DFT results

r2SCAN meta-GGA run on ScTiRh2 (P4/mmm) finished: Ti quadrupolar coupling magnitude = 1.29 MHz, frequency of the uppermost Ti NQR line = 0.276 MHz, EFG tensor eigenvalue V_zz for Rh = 1.02 ×10²¹ V/m², (V_xx − V_yy)/V_zz at the Rh site = 0.00
r2SCAN meta-GGA run on Zr3O (#155) finished: number of 4d electrons per zirconium atom in filled states = 2.9, Zr 4d-band center vs. E_F (occupied states) = -1.64 eV, number of 2p electrons per oxygen atom in filled states = 4.8, O 2p-band center vs. E_F (occupied states) = -7.04 eV
r2SCAN + spin-orbit coupling run on HfPdSi (#62), holes (remark: The undoped crystal's own electrons and holes change the coefficient by 10 μV/K or more up to 10²⁰ per cm³ at 300 K, up to 10²¹ at 600 K and up to 10²¹ at 900 K, and the second set's often at heavier doping and lower temperature too. Those values, of which some even have their sign reversed, hang on the overlap, and on giving electrons and holes the same relaxation time. HSE06 gives these bands no gap) finished: 600 K Seebeck coefficient when doped to 1e+18 carriers per cubic centimeter = -4 μV/K, 600 K Seebeck coefficient when doped to 1e+19 carriers per cubic centimeter = -2 μV/K, 600 K Seebeck coefficient when doped to 1e+20 carriers per cubic centimeter = 14 μV/K, 600 K Seebeck coefficient when doped to 1e+21 carriers per cubic centimeter = 67 μV/K
DFT (PBEsol) run on SrSbAs (#156) finished: lowest zone-centre optic mode frequency (negative when imaginary) = 81.74 cm^-1
r2SCAN meta-GGA run on MgZr5Zn3 (#193) finished: average Bader volume of Mg = 7.4 Å3, average Bader volume of Zr = 18.7 Å3, average Bader volume of Zn = 25.5 Å3
r2SCAN with HSE06 band edges run on Cu2HgSiTeS3 (#8), F_Te, in the growth limit that most favours this defect finished: E_f(q = +1, E_F = E_VBM) = 0.09 eV, E_f(q = 0, E_F = E_VBM) = 1.01 eV, E_f(q = -1, E_F = E_VBM) = 1.65 eV
HSE06 + spin-orbit coupling run on Sr4SbPO (I4mm) finished: σ_a/τ (undoped, 900 K) = 0.00026 ×10¹⁸ per Ω m s, undoped conductivity σ along lattice vector c divided by scattering time τ at 900 K = 4.4e-05 ×10¹⁸ per Ω m s
r2SCAN meta-GGA run on Mg4Rh3Cu (I4/mmm) finished: NN Mg–Rh separation = 2.65 Å, NN Mg–Cu separation = 2.70 Å
r2SCAN+rVV10 run on C9H7FeO4 (P-1) finished: energy above the hull (EAH) = 270 meV/atom, atomization energy per atom = 5.21 eV/atom, volumetric mass density = 1.91 g cm⁻³
PBEsol+DMFT at 600 K with a fixed double counting run on Ti2Fe3Al (#166), double counting: fixed, bands: pbesol, kelvin: 600 finished: smaller of the magnetic-ion shares of the valence and conduction band edge states in DMFT, taken as 0 when no gap exists or a wide band sets it = 0.00 %
r2SCAN+U+rVV10 run on Rb3LiMn2Br8 (#164) finished: electron DOS effective mass = 0.53 m0, N_c at 300 K = 9.6e+18 cm⁻³, spacing of the two lowest conduction bands in the spin channel of the CBM = 0.24 eV, hole eff. mass = 1.8 m0, valence-band density-of-states effective mass = 3.6 m0, valence band effective density of states N_v at 300 K = 1.7e+20 cm⁻³
r2SCAN meta-GGA run on LaRhCuGa2 (#129) finished: NN Cu–Ga separation = 2.48 Å, NN Rh–Ga separation = 2.48 Å, NN La–Rh separation = 3.26 Å
r2SCAN meta-GGA run on Hf2Sb (#139) finished: interband contribution to ε_2 at 0.5 eV = 32, interband contribution to ε_2 at 0.75 eV = 22, interband contribution to ε_2 at 1 eV = 21, interband contribution to ε_2 at 1.25 eV = 20, interband contribution to ε_2 at 1.5 eV = 23, interband contribution to ε_2 at 2 eV = 21
r2SCAN meta-GGA run on Zr2O (#136) finished: N_4d(E_F) of Zr in states/(eV·Zr atom) = 0.57, N_2p(E_F) of O in states/(eV·O atom) = 0.064
HSE06 hybrid DFT run on Li6CoFe(CO3)2(PO4)2 (#6) finished: largest absolute integrated magnetization in any Fe atomic sphere = 3.42 Bohr magnetons, largest absolute integrated magnetization in any Co atomic sphere = 2.60 Bohr magnetons
r2SCAN meta-GGA run on Sr6CrN5 (P63/mcm) finished: electron effective mass = 1.00 m0